First-principles data

When hexagonal Zn5Sr (space group P6/mmm, No. 191) is calculated with r²SCAN, the states at the Fermi level is 0.33 per eV per atom.
When CdHg5Te6 (space group P3m1) (-0.8% uniaxial strain along [0001]) is calculated with PBEsol, the lowest optical phonon at the zone centre (negative if imaginary) is 14.74 cm⁻¹.
We ran r2SCAN with HSE06 band edges on the magnesium vacancy in monoclinic MgCu2SiSeS3 (space group Cm, No. 8) (in the growth that favours it most) and found that its formation energy with Fermi level at valence band top (charge +2) is 2.82 eV, its formation energy with Fermi level at valence band top (charge 0) is 2.46 eV, its formation energy with Fermi level at valence band top (charge -1) is 2.56 eV and its formation energy with Fermi level at valence band top (charge -2) is 3.09 eV.
When cubic PdMgAs (space group F-43m, No. 216) is calculated with r²SCAN, the nearest neighbours (Mg–Pd) is 2.61 Å and the nearest neighbours (Pd–As) is 2.61 Å.
We ran r²SCAN on cubic MnCo3Te4 (space group P-43m, No. 215) (at 300 K) and found that its lattice thermal conductivity is 3.9 W/(m K), its isotopically pure lattice thermal conductivity is 4.0 W/(m K), its lattice thermal conductivity in 100 nm grains is 2.4 W/(m K), its lattice thermal diffusivity is 2.6 mm²/s, its isochoric heat capacity is 1.52 MJ/(m³ K) and its heat capacity weighted anharmonic linewidth percent of frequency is 1.1.
We ran HSE06 on P on Si's site in ZnBeSi2N4 (space group I-4) (site 2b at 0 0 0.5) and found that its transition level above valence band (+1/0) is 4.71 eV and its transition level below conduction band (+1/0) is 0.07 eV.
When orthorhombic Ga3SbN2 (space group Cmc21, No. 36) is calculated with HSE06 (remark: doubtful: it includes the strain energy of another functional's geometry), the energy of mixing from GaN and GaSb in the P63mc structure is 324.9 meV/atom.
We ran HSE06 on the neutral palladium vacancy (site 1 of 3) in tetragonal Pd5Zr3 (space group P4/mmm, No. 123) (32-atom cell) and found that its density of states within about 0.4 eV of the Fermi level is 0.438 states/eV per atom.